La2Ni4GeP3 (P-4m2), Sb substituting for Ge, 1 in 4 | DFT-LDA | average DOS within approximately ±0.4 eV of the Fermi level: 0.541 states/eV per atom
ScMo3Fe8 (P3m1), neutral missing Mo atom (next to 12 Fe and 4 Mo), calculated in a cell of 36 atoms | GGA-PBEsol (remark: doubtful) | average DOS within approximately ±0.4 eV of the Fermi level: 1.267 states/eV per atom | spin polarization near E_F: -2.15 % | cell spin magnetic moment: 17.31 μ_B | largest local magnetic moment (spin contribution): 1.227 μ_B
V2WFe (Fm-3m), neutral missing W atom, calculated in a cell of 32 atoms | LDA (VWN) (remark: doubtful: the average over energy may be far from the value at the Fermi level itself, and can even change the other way) | average DOS within approximately ±0.4 eV of the Fermi level: 0.871 states/eV per atom
Sc6SbAs3S2 (P-1), neutral As-on-Sc antisite (next to 3 As and 3 S), 36-atom cell | r2SCAN+SOC | average DOS within approximately ±0.4 eV of the Fermi level: 0.328 states/eV per atom
Ta3TiCo2 (Fmm2) | r²SCAN | average DOS within approximately ±0.4 eV of the Fermi level: 0.971 states/eV per atom
Zr5Ga2C3 (C2/m), substitutional Ge on the Ga site, 1/6 substitution | r2SCAN+D3(BJ)-ATM | average DOS within approximately ±0.4 eV of the Fermi level: 0.275 states/eV per atom
Cr4Mn6AlIn (P4/mmm), superlattice, 1/1 stacking | HSE | average DOS within approximately ±0.4 eV of the Fermi level: 0.267 states/eV per atom
MoC (molybdenum monocarbide) (P6_3/mmc), lattice fixed to that of MoN | BEEF-vdW | average DOS within approximately ±0.4 eV of the Fermi level: 0.362 states/eV per atom
Ta2TiWCo8 (P-4m2), at a pressure of 8 GPa | LAK (remark: doubtful) | average DOS within approximately ±0.4 eV of the Fermi level: 0.877 states/eV per atom | spin polarization near E_F: -3.26 % | largest local magnetic moment (spin contribution): 1.661 μ_B
RuIr2 (Cmcm) | DFT-LDA | average DOS within approximately ±0.4 eV of the Fermi level: 1.037 states/eV per atom
BaRhAl6 (P4/mmm), neutral Al on the Rh site, calculated in a cell of 32 atoms | SCAN+rVV10 | average DOS within approximately ±0.4 eV of the Fermi level: 0.307 states/eV per atom
In3AsSb2 (P1), Ga substituting for In (next to 3 As, 2 In and 1 Sb), 1 in 18 | r²SCAN | average DOS within approximately ±0.4 eV of the Fermi level: 0.322 states/eV per atom
Cu2ReCo3Si3 (Amm2) | r²SCAN | average DOS within approximately ±0.4 eV of the Fermi level: 0.564 states/eV per atom
ScZrBi (I4/mmm), substitutional Hf on the Zr site, 1/10 substitution | r2SCAN+rVV10 | average DOS within approximately ±0.4 eV of the Fermi level: 0.901 states/eV per atom
ScBiRu2O6 (R3), Hf substituting for Sc, 1 in 4 | BEEF-vdW (remark: doubtful: the average over energy may be far from the value at the Fermi level itself, and can even change the other way) | average DOS within approximately ±0.4 eV of the Fermi level: 0.610 states/eV per atom
CaLa3Fe4O12 (Pm), neutral missing O atom (site 2 of 8), calculated in a cell of 40 atoms | r²SCAN | average DOS within approximately ±0.4 eV of the Fermi level: 0.238 states/eV per atom | spin polarization near E_F: -20.56 % | cell spin magnetic moment: 37.41 μ_B | largest local magnetic moment (spin contribution): 3.952 μ_B
Si5C (P-3m1), neutral missing C atom, calculated in a cell of 36 atoms | r2SCAN-L | average DOS within approximately ±0.4 eV of the Fermi level: 0.146 states/eV per atom
Ag4SnSb (P4mm) | HSE | average DOS within approximately ±0.4 eV of the Fermi level: 0.272 states/eV per atom
Ca2LaIn9 (I4/mmm) | GGA-PBEsol | average DOS within approximately ±0.4 eV of the Fermi level: 0.513 states/eV per atom
OsRuAl4 (Pmc2_1) | GGA-PBEsol | average DOS within approximately ±0.4 eV of the Fermi level: 0.387 states/eV per atom
Zr8MnNi (C2/m), 2 + 2 superlattice | r²SCAN | average DOS within approximately ±0.4 eV of the Fermi level: 1.023 states/eV per atom
Mg3Y3Rh2Zn (P31m), neutral missing Mg atom, calculated in a cell of 27 atoms | HISS | average DOS within approximately ±0.4 eV of the Fermi level: 0.552 states/eV per atom
Cs2NiRhS4 (P2/m), superlattice, 1/1 stacking | r²SCAN | average DOS within approximately ±0.4 eV of the Fermi level: 0.266 states/eV per atom | spin polarization near E_F: 84.71 % | largest local magnetic moment (spin contribution): 0.977 μ_B
PdNi5PtGe4 (P3m1), In substituting for Ge (8-fold site), 1 in 12 | r2SCAN+SOC | average DOS within approximately ±0.4 eV of the Fermi level: 0.524 states/eV per atom